Calculated properties

We ran r²SCAN on the (10$\bar{1}$) surface plane of triclinic Bi$_4$MgO$_8$ (P$\bar{1}$, triclinic) (Bi-terminated, with O beneath, from the bulk band edges) and found that its VBM depth below vacuum is 4.45 eV.